DFT results

ZrMoO4 (space group #65), (100) surface plane, 13.4 Å thin film
functional: DFT (PBEsol)
net magnetic moment μ: 0.3 μB per atom

BaLa2Fe2O7 (space group I4/mmm)
functional: r2SCAN+U
net magnetic moment μ: 0.0 μB per atom

NaNb3Te4O16 (space group #11)
functional: DFT (r2SCAN)
net magnetic moment μ: 0.0 μB per atom

RaNpO3 (space group #74)
functional: r2SCAN+U
net magnetic moment μ: 0.0 μB per atom

Cs4Pu3O10 (space group #2)
functional: r2SCAN+U
net magnetic moment μ: 0.5 μB per atom

1T-VSe2, uniaxial [0001] strain of +2%
functional: LDA (VWN)
net magnetic moment μ: 0.2 μB per atom

Y9CdTaMo5O32 (space group P2)
functional: DFT (PBEsol)
net magnetic moment μ: 0.0 μB per atom

BiTiTeO6 (space group #163)
functional: DFT (r2SCAN)
net magnetic moment μ: 0.0 μB per atom

Ca4MgTe3Se2 (space group Immm)
functional: DFT (r2SCAN)
net magnetic moment μ: 0.0 μB per atom

TlI-type SnS
functional: r2SCAN+rVV10
net magnetic moment μ: 0.0 μB per atom

c-Hf3N4
functional: DFT (r2SCAN)
net magnetic moment μ: 0.0 μB per atom

AgRh5S8 (space group F-43m)
functional: DFT (r2SCAN)
net magnetic moment μ: 0.1 μB per atom

Cs2TcF6 (space group P-3m1)
functional: DFT (r2SCAN)
net magnetic moment μ: 0.0 μB per atom

GdO2 (space group #12)
functional: r2SCAN+rVV10
net magnetic moment μ: 0.0 μB per atom

GdMoO4Cl (space group #12)
functional: r2SCAN+U
remark: the magnetic order is undecided
net magnetic moment μ: 0.0 μB per atom

ordered Ta1.5Nb0.5Co (space group #42)
functional: DFT (r2SCAN)
net magnetic moment μ: 0.0 μB per atom

PrSmAl2O6 (space group #155)
functional: DFT (r2SCAN)
remark: 4f moments left out
net magnetic moment μ: 0.0 μB per atom

MnZnB (space group #65)
functional: DFT (r2SCAN)
net magnetic moment μ: 0.4 μB per atom

Rh2SbO6 (space group #136)
functional: DFT (r2SCAN)
net magnetic moment μ: 0.1 μB per atom

KNaNpSe3 (space group #11)
functional: r2SCAN+rVV10
net magnetic moment μ: 0.0 μB per atom

Ni(ClO3)2 (space group #4)
functional: r2SCAN+U
remark: the magnetic order is undecided
net magnetic moment μ: 0.2 μB per atom

PdSe2 (space group #205)
functional: optB86b-vdW
net magnetic moment μ: 0.0 μB per atom

Ba11AlAs9 (space group #45)
functional: r2SCAN+rVV10
net magnetic moment μ: 0.0 μB per atom

Cr4AgZnSe8 (space group #216)
functional: TPSS
net magnetic moment μ: 0.8 μB per atom